Computed values

compound; symmetry; functional; remark; result
SbGaCl6; R-3; DFT (PBEsol); without LO-TO splitting; highest phonon wavenumber at q = 0 (without LO–TO splitting) 303 cm^-1
NbKSe₂; P6₃/mmc, no. 194; DFT (r2SCAN); -; enthalpy of formation -1.2 eV per atom